Q: What does DFT-r2SCAN give for monoclinic K3CaPu2O6 (C2/m, #12)?
A: The net magnetization is 0.8 Bohr magnetons per atom.

Q: What does r2SCAN+U give for monoclinic CoTi2O2(PO4)2 (P2_1/c, #14)?
A: The calculated bandgap energy is 3.1 eV.

Q: What does HISS give for a (0 1 0)-oriented surface of monoclinic IrPdSi2 (P2_1/m, #11) (10.5 Å thick film)?
A: The vacuum work function is 4.8 eV.

Q: What does DFT-HSE06 give for tetragonal ordered Cs0.5Rb1.5Te (P-4m2, #115)?
A: The calculated bandgap energy is 2.6 eV.

Task: estimate the DFT-r2SCAN result for tetragonal SrAu4Ga4 (P4_2/nmc, #137).
Answer: average Sr Bader charge 1.50 e, average Au Bader charge -0.88 e and average Ga Bader charge 0.51 e

Q: What does PBE0 give for La on Ca's site next to O on F's site in CaF2 (Fm-3m) (remark: the host may rearrange around La_Ca–O_F(+2))?
A: The transition level ε(+1/+2) measured from the VBM is 2.03 eV.

Task: estimate the r2SCAN+U and HSE06 result for PbNi(SeO3)2 (Cmc21).
Answer: electronic part of the relative permittivity (εel) 3.89, ionic dielectric constant ε_ion 12.7, refractive index 1.97, optical birefringence 0.113, reflectance R (hν < Eg) 0.107 and electronic polarizability αe 17.0 Å³ per formula unit

Q: What does HSE06 with spin–orbit coupling give for holes in Sb4Se3 (R-3m)?
A: The thermopower at 300 K for a doping level of 1e+18 cm⁻³ is 78 uV/K, the thermopower at 300 K for a doping level of 1e+19 cm⁻³ is 147 uV/K and the thermopower at 300 K for a doping level of 1e+20 cm⁻³ is 68 uV/K.